Computed values

- arsenic pentoxide (space group #15), wavelength: 213, thickness: 1000, diameter: 30, bias: 2, gap: HSE06, bands: semilocal: HSE06, with r2SCAN's spin-orbit correction calculated photodiode band gap 3.94 eV
- Nb3Cl7 (space group #64): HSE06, with r2SCAN's spin-orbit correction calculated photodiode band gap 1.40 eV
- Y3Si5ON9 (space group #57), wavelength: 248, thickness: 2000, diameter: 50, bias: 3, gap: HSE06, bands: semilocal: HSE06, with r2SCAN's spin-orbit correction calculated photodiode band gap 3.82 eV
- SrAu2SiSe4 (space group I222): HSE06, with r2SCAN's spin-orbit correction calculated photodiode band gap 1.29 eV